Computed values

As4 Hf1 Ni3 Pd1 Ti1 Zr1 [Pm] | r2SCAN | total DOS at the Fermi energy calculated with SOC: 0.15 per eV per atom
Ca2 Ni1 Sn8 [P4/mmm] | r2SCAN | total DOS at the Fermi energy calculated with SOC: 0.37 per eV per atom
Mg5 Pb3 Rb2 [I4/mmm] | r2SCAN | total DOS at the Fermi energy calculated with SOC: 0.25 per eV per atom
La1 Mg4 Pt2 [P4₂/mnm] | r2SCAN | total DOS at the Fermi energy calculated with SOC: 0.49 per eV per atom | E_coh with spin-orbit coupling: 3.73 eV atom⁻¹
Ag4 Au2 In1 [C2/m] | r2SCAN | total DOS at the Fermi energy calculated with SOC: 0.31 per eV per atom
Ga1 La1 Mg1 Pt2 [I4̄m2] | r2SCAN | total DOS at the Fermi energy calculated with SOC: 0.53 per eV per atom
Hg1 P1 Pt5 [P4/mmm] | r2SCAN | total DOS at the Fermi energy calculated with SOC: 0.41 per eV per atom
Ta2Co3Ru [P63/mmc] | r2SCAN | total DOS at the Fermi energy calculated with SOC: 1.19 per eV per atom | E_coh with spin-orbit coupling: 5.98 eV atom⁻¹
Ti2TaS6 [C2/m] | r2SCAN+rVV10 | total DOS at the Fermi energy calculated with SOC: 0.36 per eV per atom | E_coh with spin-orbit coupling: 5.41 eV atom⁻¹
Y5Bi3S [P63/mcm] | r2SCAN+rVV10 | total DOS at the Fermi energy calculated with SOC: 0.56 per eV per atom
B4 Os1 Pu1 [Pbam] | r2SCAN | total DOS at the Fermi energy calculated with SOC: 0.37 per eV per atom
Ge1 Sn1 Te2 [Pm] | r2SCAN+rVV10 | total DOS at the Fermi energy calculated with SOC: 0.00 per eV per atom
Li1 Te2 Ti1 [P3̄m1] | r2SCAN | total DOS at the Fermi energy calculated with SOC: 0.32 per eV per atom
Hf1 Nb1 Ni6 [P6̄m2] | r2SCAN | total DOS at the Fermi energy calculated with SOC: 0.52 per eV per atom | E_coh with spin-orbit coupling: 5.35 eV atom⁻¹
Ag1 Rh4 Sn3 Sr2 [P4̄m2] | r2SCAN | total DOS at the Fermi energy calculated with SOC: 0.40 per eV per atom
Ir5 Mg3 Si2 [P4/mbm] | r2SCAN | total DOS at the Fermi energy calculated with SOC: 0.31 per eV per atom | E_coh with spin-orbit coupling: 5.16 eV atom⁻¹